Calculated properties

At the DFT (r2SCAN) level, Y11Fe12C18 (space group Pmm2, #25) shows a cell volume V (Z = 1) of 524.8 Å³.